Computed values

According to PBEsol, rhombohedral CrTa$_{3}$ZrN$_{5}$ [R3m, no. 160] has a unit cell volume (hexagonal axes, 30 atoms) of 309.5 Å³.
At the HSE06 level, cubic AlScYMg [F$\bar{4}$3m, no. 216] shows a unit cell volume (16 atoms) of 364.0 Å³.
At the PBE+D3(BJ) level, hexagonal Mo$_{3}$TiS$_{8}$ [P$\bar{6}$m2, no. 187] shows a unit cell volume (Z = 1) of 209.6 Å³ and a volume per atom of 17.47 Å³.
At the r²SCAN level, VFe3B4 [Pmm2] shows a unit cell volume (8 atoms) of 66.72 Å³ and a volume per atom of 8.340 Å³.